monoclinic O<sub>14</sub>Sr<sub>6</sub> in #12 by r²SCAN -> volume of the unit cell (160 atoms) 2312 Å³, volume per atom 14.45 Å³
cubic BSc<sub>3</sub>Sn in #221 by LDA -> volume of the unit cell (5 atoms) 94.22 Å³, volume per atom 18.84 Å³
triclinic F<sub>6</sub>PbRu in #2 by r²SCAN -> volume of the unit cell 124.0 Å³, number of formula units Z 1
monoclinic AlN<sub>2</sub>NaZn in #14 by r²SCAN -> volume of the unit cell 236.0 Å³, number of formula units Z 4
orthorhombic CSi in #44 by r²SCAN -> volume of the unit cell 128.9 Å³, number of atoms in the cell 12
orthorhombic LuS<sub>4</sub>Sn<sub>2</sub>Tl in #65 by r2SCAN+rVV10 -> volume of the unit cell 391.2 Å³, number of formula units Z 2
triclinic SSe<sub>3</sub>Ti<sub>2</sub> in #2 by rev-vdW-DF2 -> volume of the unit cell 260.5 Å³, number of formula units Z 2
trigonal BaMnO<sub>6</sub>Sb in #149 by r2SCAN+U -> volume of the unit cell (9 atoms) 133.3 Å³
body-centered cubic V by PET-OMAD-S (machine-learned potential) -> volume of the unit cell (2 atoms) 25.88 Å³, volume per atom 12.94 Å³
trigonal Ag<sub>2</sub>InNi in #156 by PET-OMat-S (machine-learned potential) -> volume of the unit cell (4 atoms) 70.27 Å³
tetragonal AgCd<sub>2</sub>InS<sub>4</sub> in #121 by r²SCAN -> volume of the unit cell (16 atoms) 399.7 Å³, volume per atom 24.98 Å³
monoclinic ordered Sn<sub>0.5</sub>Ge<sub>0.5</sub> in #6 by PET-MAD-S 1.6 (machine-learned potential) -> volume of the unit cell 348.5 Å³, number of atoms in the cell 12, volume per atom 29.05 Å³
monoclinic Cu<sub>2</sub>LaSn<sub>2</sub> in #11 by r²SCAN -> volume of the unit cell (10 atoms) 214.6 Å³
tetragonal Al<sub>2</sub>AsIn<sub>2</sub>Sb<sub>3</sub> in #115 by PET-OMAD-S (machine-learned potential) -> volume of the unit cell 241.4 Å³, number of formula units Z 1
rhombohedral BGa<sub>2</sub>InSb<sub>4</sub> in #160 by GGA-PBEsol -> volume of the unit cell (hexagonal axes) 652.6 Å³, number of atoms in the cell 24
SrRu2S4O2 in C2 by MACE-MPA-0 (machine-learned potential) (remark: doubtful: it relaxed to a cell whose proportions differ from the given one's by over 8%) -> volume of the unit cell (Z = 2) 345.7 Å³